hexagonal AlPdGa in P-6m2 by PBEsol+DMFT -> Sommerfeld coefficient γ 2.208 mJ/(mol K²)
monoclinic Ti4S5O in C2 by PBEsol+DMFT -> Sommerfeld coefficient γ 20.26 mJ/(mol K²)
Co2Ag3Al3 in P4/mmm by PBEsol+DMFT -> Sommerfeld coefficient γ 20.160 mJ/(mol K²)
tetragonal HfMnSb in P4/nmm, using the TiMnSb cell parameters by PBEsol+DMFT -> Sommerfeld coefficient γ 5.721 mJ/(mol K²)
monoclinic Cu2Li2MoO4 in C2/m by PBEsol+DMFT -> Sommerfeld coefficient γ 7.776 mJ/(mol K²)
TiRh2Fe in C2/m by PBEsol+DMFT -> Sommerfeld coefficient γ 38.972 mJ/(mol K²)
tetragonal YRh2Sn in I4/mmm by PBEsol+DMFT -> Sommerfeld coefficient γ 3.768 mJ/(mol K²)
trigonal V2PtS2Se4 in P3m1 by PBEsol+DMFT -> Sommerfeld coefficient γ 56.664 mJ/(mol K²)
tetragonal TiGa2Al in I-4m2, using the ZrGa2Al cell parameters by PBEsol+DMFT -> Sommerfeld coefficient γ 4.168 mJ/(mol K²)
ZrNi4P2 in P42/mnm by PBEsol+DMFT -> Sommerfeld coefficient γ 19.418 mJ/(mol K²)
tetragonal CoPtNi2 in P4/mmm by PBEsol+DMFT -> Sommerfeld coefficient γ 60.88 mJ/(mol K²)
monoclinic FeIr2 in C2/m, (100) face, 4.7-Å-thick slab by PBEsol+DMFT (remark: not the ground state) -> Sommerfeld coefficient γ 27.390 mJ/(mol K²)
tetragonal LaCoAs2 in P4/nmm, using the LaCoSb2 cell parameters by PBEsol+DMFT -> Sommerfeld coefficient γ 19.072 mJ/(mol K²)
hexagonal CoV in P63/mmc, (10-10) face, 4.1-Å-thick slab by PBEsol+DMFT -> Sommerfeld coefficient γ 12.754 mJ/(mol K²)
TaMoVCrC2 in P4mm, -2% uniaxial strain along [110] by PBEsol+DMFT -> Sommerfeld coefficient γ 9.444 mJ/(mol K²)
Tl2RhF6 in Fm-3m, -3% uniaxial strain along [110], other dimensions held by PBEsol+DMFT -> Sommerfeld coefficient γ 22.149 mJ/(mol K²)